DFT results

When triclinic InSe$_{3}$ (space group P1, #1) is calculated with r2SCAN+rVV10 shifted to the HSE06 gap, the long-wavelength index of refraction is 3.00, the ε$_{∞}$ is 8.97, the refractive index n (λ = 589 nm) is 3.37, the long-wavelength refractive-index anisotropy is 0.342, the double refraction for 589 nm light is 0.794 and the photon energy at which the direct absorption coefficient reaches 1 μm⁻¹ is 1.00 eV.